C6H4INS2 (space group P212121) by r2SCAN+rVV10 -> C 2p orbital occupancy per atom 2.9, barycentre of the filled part of the C 2p band referenced to the valence band edge E_v -5.66 eV, H 1s orbital occupancy per atom 0.7, barycentre of the filled part of the H 1s band referenced to the valence band edge E_v -6.47 eV, N 2p orbital occupancy per atom 3.5, barycentre of the filled part of the N 2p band referenced to the valence band edge E_v -4.73 eV
Pd2RbS3 (space group R-3m) by r2SCAN -> Rb 4p orbital occupancy per atom 6.0, barycentre of the filled part of the Rb 4p band referenced to the valence band edge E_v -10.80 eV, Pd 4d orbital occupancy per atom 8.8, barycentre of the filled part of the Pd 4d band referenced to the valence band edge E_v -2.51 eV, S 3p orbital occupancy per atom 4.6, barycentre of the filled part of the S 3p band referenced to the valence band edge E_v -2.60 eV